Computed values

| Compound | Symmetry | Functional | Remark | Result |
|---|---|---|---|---|
| Sn2Pd4Sr | I4/mcm, no. 140 | DFT-r2SCAN | metallic, and in good metals electrons carry most of the heat | K/G 4.63; longitudinal wave velocity 4.00 km s⁻¹; transverse speed of sound 1.64 km s⁻¹; vm 1.85 km s⁻¹; Debye characteristic temperature 203 K; minimum phonon thermal conductivity 0.55 W m⁻¹ K⁻¹ |
| Ag2F(10-10)/CaGeN2(101) junction | - | r2SCAN+rVV10 | - | shortest film–substrate distance 1.92 angstrom; interface dipole 1.84 eV |